Simulation summary

GaNaI₃Br [#14] by r2SCAN+rVV10 => unit cell volume 882.7 Å³, number of atoms in the cell 24
TmAu3 [Pmmn] by optB86b-vdW => cell volume V (Z = 2) 152.7 Å³
FeCuK₂Cl₆ [#128] by r2SCAN+rVV10 => volume of the conventional unit cell 451.8 Å³, number of atoms in the cell 20
MnCuO₂ [#62] by r2SCAN+U => conventional cell volume 185.8 Å³, number of formula units Z 4